| formula | symmetry | system | theory | remark | result |
|---|---|---|---|---|---|
| hexagonal SmPtP | P-6m2, hexagonal | - | r²SCAN | - | field gradient Vzz (P) -4.53 ×10²¹ V/m²; field gradient's asymmetry (P) 0.00 |
| monoclinic Fr2PuO2Cl4 | C2/m, monoclinic | - | r2SCAN+rVV10 | - | site moments (Pu) 1.63 μB; site moments (O) -0.10 μB |
| monoclinic C12H10MgO5S | C2/c, monoclinic | - | r2SCAN+rVV10 | - | electron mass within layers 2.8 m_e; electron density of states mass 4.7 m_e; effective density of conduction states at 300 K 2.6e+20 per cm³; distance to the next conduction band 0.03 eV; hole mass 3.4 m_e; hole mass within layers 2.8 m_e |
| tetragonal ZrTaSb | I4/mmm, tetragonal | - | r²SCAN | - | nearest neighbours (Ta–Ta) 2.91 Å; nearest neighbours (Ta–Sb) 2.92 Å; nearest neighbours (Zr–Sb) 2.94 Å |
| orthorhombic CsCdAuS2 | Cmme, orthorhombic | - | r2SCAN+rVV10 shifted to the HSE06 gap | - | refractive index at 589 nm (along a) 2.39; refractive index at 589 nm (along b) 2.34; refractive index at 589 nm (along c) 2.41 |
| monoclinic Y4N2Te2Se | C2/m, monoclinic | - | r2SCAN+SOC | The undoped crystal's own electrons and holes change the coefficient by 10 μV/K or more up to 10¹⁸ per cm³ at 600 K and up to 10¹⁹ at 900 K, and the second set's often at heavier doping and lower temperature too. Those values hang on the gap, and on giving electrons and holes the same relaxation time. r2SCAN usually makes a gap too narrow. HSE06 gives these bands a gap of 1.05 eV | undoped Seebeck coefficient (best conducting, 600 K) 134 μV/K; undoped Seebeck coefficient (best conducting, 900 K) 69 μV/K; undoped Seebeck coefficient (second, 600 K) 342 μV/K; undoped Seebeck coefficient (second, 900 K) 329 μV/K; undoped Seebeck coefficient (third, 600 K) 457 μV/K; undoped Seebeck coefficient (third, 900 K) 414 μV/K |
| trigonal CsCaSmCl6 | P-31c, trigonal | - | r2SCAN+rVV10 | - | volume 35.6 Å³ per atom |
| orthorhombic Ba3PdP4 | Immm, orthorhombic | - | r2SCAN+rVV10 | - | mean Bader charge (Ba) 1.29 e; mean Bader charge (Pd) -0.25 e; mean Bader charge (P) -0.91 e |
| V5Zn | C2/m | - | r²SCAN | - | volume 13.3 Å³ per atom |
| orthorhombic Sr4Pt3Zn | Pmm2, orthorhombic | - | r²SCAN | - | states at the Fermi level per eV per atom of its element (Sr 4d) 0.38; states at the Fermi level per eV per atom of its element (Pt 5d) 0.13; states at the Fermi level per eV per atom of its element (Zn 3d) 0.006 |
| monoclinic Ca2PtScO6 | P21/c, monoclinic | - | r²SCAN | - | mean phonon frequency (Ca) 198 cm-1; mean phonon frequency (Pt) 205 cm-1; mean phonon frequency (Sc) 269 cm-1; mean phonon frequency (O) 409 cm-1 |
| monoclinic TlPbSnBr5 | C2/c, monoclinic | - | r2SCAN+rVV10 | - | volume 36.9 Å³ per atom |
| amorphous 41.6HfO2–19.5La2O3–28.6SiO2–10.4Al2O3 (mol%) | - | - | r2SCAN+rVV10 | a learned potential made the glass | Cahill-Pohl minimum thermal conductivity at 300 K 0.89 W/(m K); Cahill-Pohl minimum thermal conductivity at high temperature 0.99 W/(m K); longitudinal speed of sound 4.90 km/s; transverse speed of sound 2.61 km/s |
| orthorhombic Au2(SeO3)2(SeO4) | Cmc21, orthorhombic | point defect Cu_i, chemical potential limit: equilibrium with host decomposition phases | r2SCAN+rVV10 with HSE06 band edges | further charges may be stable | formation energy with Fermi level in mid gap 1.13 eV |
| orthorhombic Ir2Rh | Immm, orthorhombic | - | r²SCAN | - | transverse speed of sound in a polycrystal 3.328 km/s; elastic Debye temperature 455.1 K |
| C49-TiSi2/GaAs(110) stack | - | - | r²SCAN | - | interface energy 1.21 J/m² |